Au2BrI in Amm2 was studied in PBE+D3(BJ), where its unit cell volume equals 223.8 Å³, its number of atoms in the cell equals 8 and its volume per atom equals 27.98 Å³.

Within r2SCAN+D3(BJ), Na2MgCl4 in Cmmm is found to have a unit cell volume (Z = 2) of 325.9 Å³.

rubidium hydroxide (RbOH) in P4mm, tetragonal was studied in DFT-r2SCAN, where its unit-cell volume equals 45.93 Å³ and its number of formula units Z equals 1.

Within DFT-PBEsol, LaY3Au2 in P4/mmm is found to have a unit cell volume (Z = 1) of 155.5 Å³ and a volume per atom of 25.91 Å³.

Within PBE+D3, SnSr2S3F2 in Pnma, orthorhombic is found to have a conventional cell volume (Z = 4) of 662.7 Å³.

TaRh2Al3 in P4mm was studied in DFT-PBEsol, where its unit cell volume (6 atoms) equals 86.39 Å³ and its volume per atom equals 14.40 Å³.

Within DFT-r2SCAN, K3RbTe4 in P-6m2, hexagonal is found to have a unit cell volume of 356.4 Å³ and a number of atoms in the cell of 8.

IrRh4 in R-3m, rhombohedral was studied in DFT-HSE06, where its unit-cell volume (hexagonal axes, 15 atoms) equals 203.8 Å³.

chalcopyrite copper indium telluride was studied in DFT-HSE06, where its cell volume equals 489.6 Å³ and its number of atoms in the cell equals 16.

Within rVV10, Pt3TeS5 in Cm is found to have a cell volume V of 372.4 Å³, a number of formula units Z of 2 and a volume per atom of 20.69 Å³.

CuCsO in Cmcm, orthorhombic was studied in r2SCAN+rVV10, where its unit cell volume (Z = 4) equals 297.2 Å³ and its volume per atom equals 24.77 Å³.

LiNbO3-type zinc metastannate was studied in DFT-r2SCAN, where its volume of the conventional unit cell (hexagonal axes) equals 337.8 Å³ and its number of formula units Z equals 6.